Al0.37Si0.26La0.22Y0.15O1.63 glass by r2SCAN (remark: a learned potential made the glass) → total dielectric constant (electronic + ionic) 11.746
orthorhombic Ag2InF5 (space group Pnma) by r2SCAN → Ag 4d orbital occupancy per atom 10, band center ε_4d − E_VBM of occupied Ag states -0.68 eV, In 5s orbital occupancy per atom 0.4, band center ε_5s − E_VBM of occupied In states -6.50 eV, In 5p orbital occupancy per atom 0.5, band center ε_5p − E_VBM of occupied In states -4.98 eV
tetragonal ZnPdO2 (space group P42/mmc) by r2SCAN → formation enthalpy -1.05 eV per atom
tetragonal Rb2BeCdAs2 (space group P-4m2) by MS2 (remark: doubtful: it includes the strain energy of another functional's geometry) → formation enthalpy -0.28 eV per atom
tetragonal LaMg2Ni2 (space group I4/mmm) by r2SCAN → lanthanum electric field gradient (Vzz) 6.81 ×10²¹ V/m², EFG asymmetry (La) 0.00, unsigned quadrupole coupling constant (QCC) of La 33.9 MHz, max. NQR freq. (La) 7.27 MHz, magnesium electric field gradient (Vzz) -0.15 ×10²¹ V/m², EFG asymmetry (Mg) 0.00
MgTa2O6 (space group P42/mnm), interstitial Mg by r2SCAN with HSE06 band edges (remark: further charges may be stable) → ε(+2/+1) − Ev 3.88 eV, Ec − ε(+2/+1) 0.52 eV
hexagonal U3N5 (space group P63/mmc) by r2SCAN → calculated bandgap 0.00 eV
monoclinic Dy5Mo2O12 (space group C2) by r2SCAN+U → C11 304 GPa, C12 101 GPa, C13 130 GPa, C22 246 GPa, C23 112 GPa, C33 289 GPa
monoclinic RbHgZnF6 (space group C2/m) by r2SCAN → density of electronic states at εF 0.27 per eV per atom
MgPSe3(0001) (R-3) grown on WSe2(0001) (P63/mmc) by r2SCAN+rVV10 with HSE06 band edges → Ev(film) - Ev(substrate) -1.60 eV, Ec(film) - Ec(substrate) -0.0115 eV
Ca3IrN3 (space group P63/m) by r2SCAN → shear modulus μ 43.1 GPa, Young's modulus of elasticity 112 GPa, Poisson's ratio 0.30, calculated density 5.15 g/cm^3, K 92.3 GPa, AU 1.1
B6O(0001) (R-3m) deposited on SiO2(10-10) (P3221), fit 2 by r2SCAN+rVV10 → shortest interfacial contact distance 1.41 Å